Computed values

orthorhombic Se₄SrTm₂ (#62)
functional: r2SCAN+rVV10
unit-cell volume (28 atoms): 743.7 Å³

cubic Au₄Te₄Ti (#215)
functional: r2SCAN+rVV10
unit-cell volume (9 atoms): 246.5 Å³
volume per atom: 27.39 Å³

cubic Th₃P₄ (thorium(IV) phosphide) (#220)
functional: r²SCAN
unit-cell volume (28 atoms): 652.7 Å³

La3ReO8 (Cmcm)
functional: PBEsol
unit-cell volume (48 atoms): 660.4 Å³

hexagonal CsCdBr₃ (caesium cadmium bromide) (#194)
functional: r²SCAN
unit-cell volume: 352.1 Å³
number of formula units Z: 2

tetragonal B₂Rh₂Zn (#139)
functional: PBEsol
unit-cell volume: 107.0 Å³
number of formula units Z: 2

cubic Cd₃Se₄Zn (#215)
functional: r2SCAN+rVV10
unit-cell volume: 214.2 Å³
number of formula units Z: 1
volume per atom: 26.78 Å³

orthorhombic AgIr₂La₂ (#71)
functional: PET-OMat-S (machine-learned potential)
unit-cell volume: 230.5 Å³
number of atoms in the cell: 10

monoclinic CeCl₄Ra (#15)
functional: r2SCAN+U
unit-cell volume (Z = 4): 755.3 Å³
volume per atom: 31.47 Å³

trigonal AlCNSi (#156)
functional: r²SCAN
unit-cell volume (Z = 1): 42.56 Å³
volume per atom: 10.64 Å³

trigonal Cd₅S₃Se₃Zn (#156)
functional: PBEsol
unit-cell volume (Z = 1): 306.2 Å³

tetragonal AlC₂GaNa₂ (#115)
functional: r²SCAN
unit-cell volume: 80.70 Å³
number of formula units Z: 1

tetragonal HfRu₃Ti₂ (#123)
functional: r²SCAN
unit-cell volume: 91.44 Å³
number of atoms in the cell: 6

tetragonal Ag₄S₃ (#141)
functional: MACE-MPA-0 (machine-learned potential)
unit-cell volume: 704.0 Å³
number of atoms in the cell: 28

D022 Ni₃V
functional: r²SCAN
unit-cell volume (Z = 2): 86.72 Å³
volume per atom: 10.84 Å³

hexagonal NiPt (#187)
functional: EAM (force field)
unit-cell volume (2 atoms): 25.03 Å³